Task: estimate the r2SCAN+rVV10 result for HgB2F6 in C2/c.
Answer: E_f -2.6 eV atom⁻¹

Q: What does PET-OMAD-S (machine-learned potential) give for La4SSe5 in Immm?
A: The E_f is -1.8 eV atom⁻¹.

Task: estimate the r²SCAN result for Ag2UO2(PO4)2 in C2/m.
Answer: E_f -2.0 eV atom⁻¹

Q: What does r²SCAN give for DyIr2Si2 in P4/nmm?
A: The E_f is -1.2 eV atom⁻¹.